Within SevenNet-0 (machine-learned potential), Cs2Sc2SO3 (space group No. 166) is found to have a volume of the unit cell (hexagonal axes, Z = 3) of 662.8 Å³.
delta-AuSn (space group P63/mmc) was studied in MS2, where its volume of the unit cell (Z = 2) equals 91.44 Å³.
Within DFT-PBEsol, La2MnSiO6 (space group P4/mmm) is found to have a volume of the unit cell of 110.0 Å³ and a number of atoms in the cell of 10.
C17H16O (space group P21) was studied in r2SCAN+rVV10, where its volume of the unit cell (68 atoms) equals 579.4 Å³ and its volume per atom equals 8.520 Å³.
TiGe (titanium germanide) (space group No. 63) was studied in DFT (r2SCAN), where its volume of the unit cell equals 127.8 Å³ and its number of atoms in the cell equals 8.
ScAgIn2 (space group Fm-3m) was studied in rSCAN, where its volume of the unit cell (Z = 4) equals 339.6 Å³.
In3BP4 (space group No. 160) was studied in GFN1-xTB (tight binding), where its volume of the unit cell (hexagonal axes, Z = 3) equals 555.1 Å³ and its volume per atom equals 23.13 Å³.
SrCuO2 (space group Cmcm) was studied in DFT (r2SCAN), where its volume of the unit cell (Z = 4) equals 229.2 Å³ and its volume per atom equals 14.32 Å³.
Within hybrid DFT (HSE06), TaWNb8 intermetallic (space group No. 2) is found to have a volume of the unit cell (10 atoms) of 176.2 Å³.
Within DFT-PBEsol, Ba2Co3S5 (barium cobalt sulfide) (space group No. 65) (remark: not the ground state; doubtful: it relaxed to a cell whose proportions differ from the given one's by over 8%) is found to have a volume of the unit cell (Z = 2) of 437.4 Å³.
Within PET-MAD-S 1.6 (machine-learned potential), SnPb2Mg2Se2Te3 (space group No. 44) is found to have a volume of the unit cell of 581.0 Å³ and a number of formula units Z of 2.
yellow indium(I) chloride was studied in r2SCAN+rVV10, where its volume of the unit cell (64 atoms) equals 1793 Å³.
Within PET-OMat-S+D3(BJ) (machine-learned potential), zincblende zinc sulfide is found to have a volume of the unit cell (Z = 4) of 155.7 Å³.
Within DFT (r2SCAN), Heusler Cu2ZnAl is found to have a volume of the unit cell (Z = 4) of 202.1 Å³.
CaPd2As2 (calcium palladium arsenide) (space group No. 139) was studied in PET-OMat-S (machine-learned potential), where its volume of the unit cell equals 194.7 Å³ and its number of formula units Z equals 2.
Within DFT (r2SCAN), CuZn3 (space group Pmmn) is found to have a volume of the unit cell (8 atoms) of 105.0 Å³.
Mg2Sb3As (space group No. 5) was studied in SCAN, where its volume of the unit cell equals 346.8 Å³ and its number of formula units Z equals 2.
In2GaP2Bi (space group No. 8) was studied in DFT (r2SCAN), where its volume of the unit cell (12 atoms) equals 327.9 Å³.
Within DFT (r2SCAN), Rb2BiO3 (rubidium bismuth oxide) (space group No. 5) is found to have a volume of the unit cell (24 atoms) of 453.8 Å³ and a volume per atom of 18.91 Å³.
NiPd2F9 (nickel palladium fluoride) (space group No. 150) was studied in r2SCAN+U, where its volume of the unit cell (12 atoms) equals 154.6 Å³.
boron nitride (space group No. 187) was studied in GFN1-xTB (tight binding), where its volume of the unit cell equals 37.04 Å³ and its number of atoms in the cell equals 4.
Within DFT-PBE, ScInN2 (scandium indium nitride) (space group No. 123) is found to have a volume of the unit cell of 49.31 Å³ and a number of formula units Z of 1.
Zn3InO4 (zinc indium oxide) (space group No. 121) was studied in DFT (r2SCAN), where its volume of the unit cell (Z = 2) equals 208.6 Å³.
germanium telluride (space group No. 156) was studied in DFT (LDA), where its volume of the unit cell equals 55.20 Å³ and its number of formula units Z equals 1.
Within DFT-PBEsol, TaW2 intermetallic (space group No. 63) is found to have a volume of the unit cell (12 atoms) of 194.7 Å³.
MgCd4Te5 (magnesium cadmium telluride) (space group No. 160) was studied in MACE-MPA-0+D3(BJ) (machine-learned potential), where its volume of the unit cell (hexagonal axes) equals 1041 Å³, its number of formula units Z equals 3 and its volume per atom equals 34.69 Å³.
Sm3Co2Ge3 (samarium cobalt germanide) (space group No. 63) was studied in DFT (r2SCAN), where its volume of the unit cell equals 643.8 Å³ and its number of atoms in the cell equals 32.
MoFeIr2 intermetallic (space group No. 47) was studied in DFT (r2SCAN) (remark: not the ground state), where its volume of the unit cell (Z = 1) equals 56.21 Å³.
Within DFT (LDA), Zn2SSe (space group No. 26) is found to have a volume of the unit cell of 164.9 Å³, a number of formula units Z of 2 and a volume per atom of 20.61 Å³.
AgPtCu2Al8 intermetallic (space group No. 21) was studied in DFT-PBE, where its volume of the unit cell equals 385.5 Å³, its number of formula units Z equals 2 and its volume per atom equals 16.06 Å³.
Sr4Ti2GeO10 (space group No. 139) was studied in hybrid DFT (HSE06), where its volume of the unit cell equals 417.2 Å³, its number of atoms in the cell equals 34 and its volume per atom equals 12.27 Å³.
Within DFT (r2SCAN), MgZnFe2F10 (magnesium zinc iron fluoride) (space group No. 5) (remark: not the ground state) is found to have a volume of the unit cell of 343.5 Å³ and a number of formula units Z of 2.